crystal	space group	method	n(589 nm) at 18° from c	principal refractive index at 589 nm (45° from b)	index of refraction at 589 nm along a principal axis tilted 26° from a
C28H24Co2N6O12	P-1	r2SCAN+rVV10 shifted to the HSE06 gap	1.70	1.78	1.97